Computed values

Na6NP (#187) | PET-MAD-S 1.6 (machine-learned potential) | cell volume V: 157.1 Å³ | number of formula units Z: 1 | volume per atom: 19.64 Å³
o-LuFeO3 | PBE+D3 | cell volume (Z = 4): 218.6 Å³
Sr4Cu3AgZn2 (#8) | r²SCAN | unit cell volume: 503.9 Å³ | number of atoms in the cell: 20
BaSrGaVO6 (F-43m) | GGA-PBEsol | cell volume (40 atoms): 472.3 Å³